Computed values

formula; symmetry; case; theory; remark; largest ratio of power factor to scattering time at 300 K [×10¹⁰ W/(m K² s)]; largest ratio of power factor to scattering time at 600 K [×10¹⁰ W/(m K² s)]; largest ratio of power factor to scattering time at 900 K [×10¹⁰ W/(m K² s)]
trigonal MgSnTeO₆; No. 150; valence-band holes; r2SCAN + spin-orbit coupling; The holes are so heavy that they may hop rather than move in bands, which the calculation assumes; 14; 13; 13